Calculated properties

* SnMg2GeP4 (I-4), Ge vacancy, at the allowed chemical potentials that minimize its formation energy: r2SCAN with HSE06 band edges charge-state +3 formation energy (EF at the VB maximum) 1.30 eV, charge-state +2 formation energy (EF at the VB maximum) 0.96 eV, charge-state +1 formation energy (EF at the VB maximum) 1.40 eV, charge-state 0 formation energy (EF at the VB maximum) 1.94 eV, charge-state -1 formation energy (EF at the VB maximum) 3.95 eV, charge-state -2 formation energy (EF at the VB maximum) 5.53 eV